DFT results

Task: estimate the HSE result for tetragonal CuHg2BS4 (#82) (temperature: 300).
Answer: highest principal lattice thermal conductivity at 300 K from the Peierls–Boltzmann equation with the HSE06 hybrid functional 1.12 W/m-K, direction-averaged LTC in the isotopically pure limit at 300 K (phonon BTE at the HSE06 level) 1.06 W/m-K, four-phonon scattering fraction for heat-carrying phonons at 300 K (BTE, HSE06) 26.0 %, mean free path above which phonons carry half of the heat at 300 K (Boltzmann transport, HSE06) 38.0 nm, κL along a at 300 K (HSE06, BTE) 1.12 W/m-K and κph,b (300 K, HSE06 BTE) 1.12 W/m-K